First-principles data

At the r2SCAN level, Cu₂GeSe₃ (Cc) shows a vibrational free energy F_vib at T = 50 K of 27 meV per atom, a vibrational free energy F_vib at T = 100 K of 22 meV per atom, a vibrational free energy F_vib at T = 200 K of -1 meV per atom, a vibrational free energy F_vib at T = 298 K of -34 meV per atom, a vibrational free energy F_vib at T = 600 K of -180 meV per atom and a vibrational free energy F_vib at T = 1000 K of -433 meV per atom. At the r2SCAN+rVV10 level, Pmc2₁ AlGaN₂ (010) [wurtzite (10-10)] covered by Cmcm Nb₂B₃ (010) shows a shortest nearest-neighbour distance across the interface of 2.44 Å and an interfacial dipole shift of 0.19 eV. According to Boltzmann equation in r2SCAN, with Re's mass set to 99, AlReGe (I4mm) (temperature: 300, mass of: Re, mass: 99.0) has an average lattice thermal conductivity at 300 K (BTE, r2SCAN) with the atomic mass of one element changed of 21.95 W m⁻¹ K⁻¹, a maximum directional κL at 300 K from the r2SCAN phonon Boltzmann transport equation with one element's mass modified of 24.53 W m⁻¹ K⁻¹, a smallest principal component of the lattice thermal conductivity tensor at 300 K from the Boltzmann transport equation with r²SCAN and a modified mass for one element of 16.80 W m⁻¹ K⁻¹, a ratio of maximum to minimum directional lattice thermal conductivity at 300 K from the Boltzmann transport equation with r2SCAN and an altered atomic mass for one element of 1.46, a κ_lat (avg., isotopically pure, 300 K, r2SCAN-BTE, mass of one element modified) of 23.44 W m⁻¹ K⁻¹ and a mean relative phonon linewidth at 300 K (BTE, r2SCAN, one element's mass changed) of 0.48 %. According to r2SCAN, the (0 1 1) surface plane of MnV₃P₄O₁₆ (Pm) (O termination above O, P, 2 O and Mn) has a workfunction of 6.45 eV. At the r2SCAN level, the (1 0 0) surface plane of Ba₃SiO (I4/mcm) shows a valence band maximum below the vacuum level of 1.69 eV. According to PBEsol, AlInAuCuTe₄ (I-4) (biaxially strained by +1.6% in the (110) plane, cell otherwise fixed) has a total energy per atom referenced to zero strain of 5.590 meV per atom and a direction-averaged in-plane stress σip (positive for tension) of 1.837 GPa. According to DSH+SOC, La₂S₂BrI (Pmm2) has a calculated band-gap energy of 4.81 eV. According to r2SCAN, amorphous B-Si-Al-Zn-O (cation ratio B:Si:Al:Zn = 52:22:16:10) (remark: a learned potential made the glass) has a dielectric constant κ (static) of 5.007. According to r2SCAN, IrTeSe₂ (P1) has a C45 of -2.3 GPa, a C46 of 1.9 GPa and a C56 of -0.6 GPa. According to r2SCAN+rVV10, TiRu2P3 (Pnma) has a mean atomic volume of 14.2 Å3/atom. At the r2SCAN level, ZrTa4Ru5 (P4/mmm) shows a magnetisation μ0M of 0.017 T and a spin polarization at EF of 26 %. According to r2SCAN+rVV10, ScGe₃Te₆ (P-1) has a ρ_calc of 5.34 g/cm³, an energy relative to competing phases of 35 meV per atom and an E_coh per atom of 3.51 eV atom⁻¹. According to HSE06, a S vacancy (V_S) in CdCu₂SiSeS₃ (Cm) (2a site at (0.89, 0, 0.74)) has a (2+/0) charge transition level above the VBM of 0.30 eV and a (2+/0) charge transition level below the CBM of 1.79 eV. According to r2SCAN+rVV10, Ni₃CoScAs₄ (P3m1) has a formation energy from the elements of -0.45 eV atom⁻¹. At the r2SCAN+rVV10 level, Pa-3 RuSe2(100) on R-3m CuAlO2(01-12) shows an interface separation energy of 0.86 J/m^2, a shortest nearest-neighbour distance across the interface of 2.58 Å and an interfacial dipole shift of -0.10 eV. At the r2SCAN + SOC level, stannite-type SnCdCu₂Te₄ (remark: The undoped crystal's own electrons and holes change the coefficient by 10 μV/K or more up to 10¹⁹ per cm³ at 300 K, up to 10²⁰ at 600 K and up to 10²⁰ at 900 K, and the second set's often at heavier doping and lower temperature too. Those values, of which some even have their sign reversed, hang on the gap, and on giving electrons and holes the same relaxation time. r2SCAN usually makes a gap too narrow. HSE06 gives these bands a gap of 0.51 eV) shows an undoped Seebeck coefficient at 300 K of -84 uV/K, an undoped Seebeck coefficient at 600 K of -60 uV/K and an undoped Seebeck coefficient at 900 K of -42 uV/K. According to HSE06 + SOC, holes in wadsleyite (Mg2SiO4) (Imma) has a S at carrier concentration 1e+18 cm⁻³ and T = 300 K of 707 uV/K, a S at carrier concentration 1e+19 cm⁻³ and T = 300 K of 509 uV/K, a S at carrier concentration 1e+20 cm⁻³ and T = 300 K of 308 uV/K and a S at carrier concentration 1e+21 cm⁻³ and T = 300 K of 93 uV/K. According to HSE06, electrons in RbDyS2 (R-3m) has a S at carrier concentration 1e+18 cm⁻³ and T = 600 K of -617 uV/K, a S at carrier concentration 1e+19 cm⁻³ and T = 600 K of -420 uV/K, a S at carrier concentration 1e+20 cm⁻³ and T = 600 K of -228 uV/K and a S at carrier concentration 1e+21 cm⁻³ and T = 600 K of -78 uV/K. At the r2SCAN level, NaTmS₂O₈ (P2₁/m) shows a per cent change in a-axis length for a unit-cell volume change of 1 per cent of 0.27, a percentage b-axis strain at 1% volumetric strain of 0.07 and a % change in c per 1% change in cell volume of 0.68. According to LDA, an Al-on-Ta substitution (Al_Ta) in 2Ha-TaSe₂ (substituted fraction x = 1/8) (remark: doubtful: the cells may differ in a second way, such as a distortion that only some of them made, so their differences needn't come from the stated change) has a density of states N(E) averaged over approximately EF ± 0.4 eV of 0.601 states/eV per atom. According to r2SCAN, β-Tm₂Si₂O₇ has a vibrational free energy F_vib at T = 50 K of 84 meV per atom, a vibrational free energy F_vib at T = 100 K of 82 meV per atom, a vibrational free energy F_vib at T = 200 K of 74 meV per atom, a vibrational free energy F_vib at T = 298 K of 59 meV per atom, a vibrational free energy F_vib at T = 600 K of -19 meV per atom and a vibrational free energy F_vib at T = 1000 K of -174 meV per atom. According to r2SCAN, NaNdP4O12 (P21/c) (remark: 4f levels left out) has a pressure coefficient of the band gap dE_g/dP of 83.1 meV/GPa, a calculated volume deformation potential of the band gap aV of -4.16 eV, a calculated direct-gap volume deformation potential aV of -4.18 eV and a bulk modulus (K) of 50.0 GPa. According to r2SCAN+rVV10 shifted to the HSE06 gap, YBr (R-3m) has a long-wavelength index of refraction of 3.11, a clamped-ion dielectric permittivity ε(∞) of 9.64, a 589 nm refractive index of 3.81, a long-wavelength Δn of 0.389, a Δn at 589 nm of 1.542 and an optical absorption edge at 1 μm⁻¹ (direct transitions only) of 1.20 eV. At the HSE06+D3 level, Ca2P2Se6 (R-3) shows a HSE06 maximum zone-center phonon frequency without the non-analytical term correction of 519 cm-1, a strongest IR line intensity normalized to the sum of all IR intensities, calculated with HSE06 of 45 %, a HSE06 IIR of the most intense line of 402 km/mol per formula unit and a ΣI_IR/V (all modes, HSE06) of 7.08 km/mol per Å³.